Computed values

We ran PET-OMAD-S (machine-learned potential) on BeCa (Pmma) and found that its unit cell volume (Z = 2) is 100.8 Å³.

We ran rev-vdW-DF2 on BaPdAlSi2 (I4mm, #107) and found that its unit cell volume (Z = 2) is 209.7 Å³.

We ran DFT-PBE on gallium nitride (GaN) and found that its unit cell volume (Z = 2) is 47.16 Å³.

We ran DFT (r2SCAN) on InAlK$_{2}$Te$_{4}$ (I$\bar{4}$2m) and found that its unit cell volume is 545.2 Å³ and its number of atoms in the cell is 16.

When Cu$_{3}$InS$_{2}$ (C2/m) is calculated with hybrid DFT (HSE06), the unit cell volume is 438.9 Å³ and the number of formula units Z is 4.

We ran DFT (r2SCAN) on Ga$_{5}$PAs$_{3}$Sb (R3m) and found that its unit cell volume (hexagonal axes) is 702.2 Å³ and its number of atoms in the cell is 30.

We ran DFT (r2SCAN) on CuAuLu$_{2}$ (Pmc2$_{1}$) and found that its unit cell volume (Z = 2) is 169.4 Å³ and its volume per atom is 21.18 Å³.

When As2S5 (P21/c) is calculated with r2SCAN+rVV10, the unit cell volume is 701.1 Å³, the number of atoms in the cell is 28 and the volume per atom is 25.04 Å³.

When Ru$_{2}$LaKO$_{6}$ (P4/mmm) is calculated with DFT (r2SCAN), the unit cell volume is 122.5 Å³ and the number of formula units Z is 1.

We ran DFT (r2SCAN) on Mg3Pt2 (C2/m) and found that its unit cell volume is 324.0 Å³, its number of atoms in the cell is 20 and its volume per atom is 16.20 Å³.

We ran AM05 on KLaTiO4 (P4/nmm) and found that its unit cell volume is 198.3 Å³ and its number of formula units Z is 2.

When Cd$_{2}$SSe (R3m) is calculated with MACE-MPA-0 (machine-learned potential), the unit cell volume (hexagonal axes) is 338.5 Å³ and the number of atoms in the cell is 12.

When Cu$_{7}$Rh$_{4}$Gd$_{3}$Dy$_{10}$ (R3m) is calculated with PBE+U, the unit cell volume (hexagonal axes, Z = 3) is 1652 Å³ and the volume per atom is 22.94 Å³.

When Sm2MgO2Se2 (P42/nmc, #137) is calculated with DFT-PBE, the unit cell volume (Z = 2) is 290.5 Å³.

When Sc$_{2}$GeP (Cmcm) is calculated with hybrid DFT (HSE06), the unit cell volume (16 atoms) is 303.2 Å³ and the volume per atom is 18.95 Å³.

When HfPd12Ge3 (P4/mmm) is calculated with DFT (r2SCAN), the unit cell volume (16 atoms) is 240.8 Å³.

We ran SevenNet-l3i5+D3(BJ) (machine-learned potential) on ZnBeI$_{2}$Br$_{2}$ (C2) and found that its unit cell volume (12 atoms) is 372.7 Å³.

We ran GFN1-xTB (tight binding) on SnGe$_{3}$Si$_{8}$ (Cm) and found that its unit cell volume (24 atoms) is 557.9 Å³.

We ran PET-OMat-S (machine-learned potential) on wurtzite BP (P63mc) and found that its unit cell volume (Z = 2) is 47.09 Å³.

We ran vdW-DF3-opt1 on Rh$_{3}$Ta (P6$_{3}$/mmc) and found that its unit cell volume is 115.1 Å³, its number of atoms in the cell is 8 and its volume per atom is 14.39 Å³.

We ran AM05+U on Ga$_{2}$Ir$_{2}$Sc (I4/mmm) and found that its unit cell volume (10 atoms) is 166.6 Å³.

When Fe$_{2}$Mn$_{2}$N (Cmmm) is calculated with PET-OMat-S (machine-learned potential), the unit cell volume is 103.5 Å³ and the number of formula units Z is 2.

When AlInCu$_{2}$Se$_{4}$ (I$\bar{4}$) is calculated with DFT (LDA), the unit cell volume is 355.3 Å³, the number of formula units Z is 2 and the volume per atom is 22.21 Å³.

We ran DFT (r2SCAN) on PtTl$_{2}$S$_{2}$ (Pbam) and found that its unit cell volume (Z = 2) is 243.3 Å³ and its volume per atom is 24.33 Å³.

When YGaO2 (P21/m) is calculated with DFT (r2SCAN), the unit cell volume is 460.5 Å³, the number of atoms in the cell is 32 and the volume per atom is 14.39 Å³.

We ran PET-OMat-S (machine-learned potential) on SrSi$_{6}$N$_{8}$ (Imm2) and found that its unit cell volume is 360.3 Å³ and its number of atoms in the cell is 30.

We ran r2SCAN+U on CoCu$_{2}$F$_{6}$ (P$\bar{1}$) and found that its unit cell volume is 209.9 Å³ and its number of atoms in the cell is 18.

When MnLi$_{3}$Na$_{3}$Cl$_{8}$ (R$\bar{3}$m) is calculated with r2SCAN+U, the unit cell volume (hexagonal axes) is 927.4 Å³, the number of atoms in the cell is 45 and the volume per atom is 20.61 Å³.

We ran DFT-PBEsol on neptunium hexaboride (NpB$_{6}$) (P4/mmm) and found that its unit cell volume (7 atoms) is 66.65 Å³.

When Na$_{6}$C$_{4}$N$_{4}$ (C2/m) is calculated with DFT (r2SCAN), the unit cell volume is 378.8 Å³, the number of atoms in the cell is 28 and the volume per atom is 13.53 Å³.

We ran DFT-PBEsol on Ni$_{9}$PdFeMn (Amm2) and found that its unit cell volume is 263.8 Å³ and its number of atoms in the cell is 24.

When K$_{2}$N$_{2}$F (C2/m) is calculated with DFT (r2SCAN) (remark: doubtful: two programs disagree under PBEsol), the unit cell volume is 182.8 Å³ and the number of formula units Z is 2.